Computed values

Rh4SbScTi2 (#123) by DFT-r2SCAN => unit-cell volume (8 atoms) 125.4 Å³